Computed values

[GGA-PBEsol] Sc6In2ON (P4/mmm): ΔE_f = -1.4 eV/atom
[r2SCAN+rVV10] Y8Si3PTe3 (No. 166): ΔE_f = -1.3 eV/atom